DFT results

With r²SCAN, we obtain for HfTa2Rh5 (space group Pbam) a DOS at EF of 0.76 per eV per atom. With HSE06+SOC, we obtain for holes in the valence band of WZ InAs a maximum S²σ/τ at 300 K for abs(S) ≥ 100 μV/K of 3.9 ×10¹⁰ W/(m K² s), a maximum S²σ/τ at 600 K for abs(S) ≥ 100 μV/K of 12 ×10¹⁰ W/(m K² s) and a maximum S²σ/τ at 900 K for abs(S) ≥ 100 μV/K of 32 ×10¹⁰ W/(m K² s). Calculations on B1 ScAs with r²SCAN+SOC (remark: The undoped crystal's own electrons and holes change the coefficient by 10 μV/K or more up to 10²¹ per cm³ at 300 K, up to 10²¹ at 600 K and up to 10²¹ at 900 K, and the second set's often at heavier doping and lower temperature too. Those values, of which some even have their sign reversed, hang on the overlap, and on giving electrons and holes the same relaxation time. r2SCAN can close a real gap. HSE06 gives these bands no gap) yield a Seebeck coefficient S (undoped, DOS scattering, 300 K) of -1 μV K⁻¹, a Seebeck coefficient S (undoped, DOS scattering, 600 K) of -2 μV K⁻¹ and a Seebeck coefficient S (undoped, DOS scattering, 900 K) of -3 μV K⁻¹. With HSE, we obtain for MgLaNdCoCd (space group Pmmm) (1 + 1 superlattice) a net magnetization of 0.60 μ_B/atom. With rev-vdW-DF2, we obtain for PdHF6 (space group C2/m) (+1.5% isotropic strain within the (001) plane) (remark: doubtful: the average over energy may be far from the value at the Fermi level itself, and can even change the other way) an average DOS within approximately ±0.2 eV of the Fermi level of 0.809 states/eV per atom. With r²SCAN, we obtain for CoPt3Al12 (space group P4/mmm) (-2.25% isotropic strain within the (001) plane) a volume of 14.0 Å³ per atom. Calculations on La2Cu3Zn5 (space group P-4m2) with r²SCAN yield a bare Drude plasma energy of 4.18 eV, a minimum unscreened ħω_p over polarizations of 3.23 eV, a lowest volume plasmon energy Ep of 12.30 eV, a −ε1/ε2 at 633 nm of 0.75, a fraction of incident sunlight absorbed by an opaque specimen of 31 % and a visible transmittance T_vis at a film thickness of 10 nm of 31 %. With r²SCAN, we obtain for Mg5AgAl (space group C2/c) an interband contribution to ε2 at 3 eV of 4.9 and an interband contribution to ε2 at 5 eV of 0.98. Calculations on Mg4Cu3Au (space group P4/mmm) with r²SCAN yield a DOS at EF of 0.28 per eV per atom. With r²SCAN, we obtain for the (101) surface of ZrIn3 (space group I4/mmm) (ending in half a plane of In over In and Zr) an out-of-plane displacement of outer indium atoms (positive away from the slab centre) of -0.14 Å. Calculations on Ta8NiC4S8 (space group R-3m) (-0.5% isotropic strain within the (0001) plane) with GGA-PBEsol yield a perpendicular strain ε⊥ along the (0001) normal of 0.395 %. Calculations on MgRhGa2 (space group Cmcm) with r²SCAN yield an interband contribution to ε2 at 3 eV of 15 and an interband contribution to ε2 at 5 eV of 9.9. Calculations on Rb incorporated on the Ba sublattice (RbBa) in ordered Ba0.5Sr0.5PtGa (space group P-3m1) (site fraction 1/4) with HSE yield an average DOS within approximately ±0.4 eV of the Fermi level of 0.535 states/eV per atom. Calculations on glassy silicon-arsenic-selenium (31 at.% Si, 24 at.% As and 45 at.% Se) with r²SCAN with HSE06's shift (remark: a learned potential made the glass) yield a RI at 1550 nm of 2.529. Calculations on AgTaW2Mo4 (space group P4/mmm) with EAM (force field) (remark: without LO-TO splitting) yield a highest-frequency Γ mode without LO–TO splitting of 257 1/cm. With r²SCAN, we obtain for Nb4BTe5 (space group C2/m) a free-carrier plasma frequency of 2.18 eV, an rms band velocity at the Fermi level of 3.85 ×10⁵ m/s, a product of resistivity and mean free path of 42.5 ×10⁻¹⁶ Ω m², a minimum plasma frequency of 0.98 eV, a largest intraband plasma frequency of 3.38 eV and a product of resistivity and electron mean free path along the most favourable axis of 19.1 ×10⁻¹⁶ Ω m².